Calculated properties

We ran r2SCAN+rVV10 on tetragonal MgMn<sub>3</sub>Te<sub>4</sub> in #115 and found that its gap slope with pressure is -61.3 meV/GPa, its calculated gap slope with log volume is 2.54 eV, its calculated least direct gap slope with log volume is 2.00 eV, its log moment slope with log volume is 0.20 and its hydrostatic bulk modulus is 41.4 GPa.

When triclinic MnV<sub>3</sub>Sb<sub>2</sub>(PO<sub>4</sub>)<sub>6</sub> in #1 is calculated with r2SCAN+U shifted to the HSE06 gap, the refractive index at long wavelengths is 1.90, the electronic permittivity is 3.62, the refractive index at 589 nm is 1.89, the birefringence at long wavelengths is 0.063, the birefringence at 589 nm is 0.165 and the onset of direct absorption at 1 per μm is 1.71 eV.

We ran r2SCAN on a Pb atom occupying a vanadium lattice site (Pb<sub>V</sub>) in ilmenite-type CuVO<sub>3</sub> in #148 (substitution level 1/8) and found that its lattice constant a is 5.019 Å, its lattice constant c is 14.02 Å, its mean distance from the doped site to its 3 nearest neighbours is 2.109 Å and its change in volume per atom is 3.390 %.

We ran r2SCAN on orthorhombic YMgAl in #74 and found that its width of hyperbolic range is 0.00 eV and its mean interband ε2 from 800 to 2500 nm is 33.

We ran r2SCAN on orthorhombic Mg<sub>2</sub>Cd<sub>2</sub>ZnS<sub>5</sub> in #44 and found that its hole mass (harmonic mean over directions) is 0.595 m_e and its median energy of the optical transitions is 6.878 eV.

We ran r2SCAN on monoclinic MgZr<sub>4</sub>O<sub>9</sub> in #12 and found that its highest phonon frequency is 791 cm-1, its highest longitudinal phonon frequency at gamma is 791 cm-1, its mean phonon frequency is 379 cm-1, its Debye temperature of the mean phonon frequency is 727 K, its widest phonon gap is 7 cm-1 and its zero point energy is 70.5 meV/atom.

When hexagonal Hf<sub>4</sub>InC<sub>2</sub>Bi in #187 is calculated with r2SCAN, the unscreened plasma energy of free electrons is 4.44 eV, the least unscreened plasma energy over polarisations is 1.96 eV, the lowest plasmon is 16.58 eV, the plasmonic quality −ε1/ε2 at 633 nm is 0.06, the sunlight absorbed by an opaque piece is 43 % and the daylight through a 10 nm film is 28 %.

When AuSi in Cmcm (compare: mixture) is calculated with PBEsol against the same mixture relaxed again, the energy in PBEsol above the mixture of its competing phases is -26 meV per atom.

When wurtzite BP (sheared by +6.75% between the [1-100] and [11-20] axes) is calculated with HSE06, the mean electron effective mass is 0.31 m_e. In experiments on unstrained BP (zincblende, F-43m), the electron mass is 0.67 m_e (300 K).

We ran MS-PBEl on tetragonal ZrAgAl<sub>2</sub> in #123 and found that its density of states within about 0.2 eV of the Fermi level is 0.382 states/eV per atom and its mean Fermi velocity is 5.944 10⁵ m/s.

When CaZrO<sub>3</sub>(010) (Pnma)/LiF(100) (Fm-3m) is calculated with r2SCAN+rVV10, the work of separation is 1.05 J/m², the shortest distance across is 1.98 Å and the interface dipole is 0.792 eV.

We ran r2SCAN+rVV10 on Ca2PbCl6 in P-31m and found that its electron density of states mass is 4.1 m_e, its effective density of conduction states at 300 K is 2.1e+20 per cm³, its distance to the next conduction band is 0.00 eV, its hole mass is 0.86 m_e, its hole density of states mass is 0.81 m_e and its effective density of valence states at 300 K is 1.8e+19 per cm³.